First-principles data

* In6Te2Se3S [P3m1]: rev-vdW-DF2 unit cell volume (Z = 1) 374.6 Å³, volume per atom 31.21 Å³
* Bi₄GeTe₇ [P3̄m1, #164]: r2SCAN+D4 unit cell volume (12 atoms) 406.4 Å³
* EuPuF6 [R-3m]: r2SCAN+U unit cell volume (hexagonal axes) 560.9 Å³, number of atoms in the cell 24
* HfNb₅C₄ [C2/m, #12]: r2SCAN+SOC unit cell volume (Z = 2) 267.2 Å³, volume per atom 13.36 Å³